First-principles data

a learned potential run on non-crystalline As23Sb21S56 finished: mass density = 3.599 g/cm^3, atomic number density ρ0 = 35.677 atoms/nm³, mean number of nearest neighbours per atom = 2.467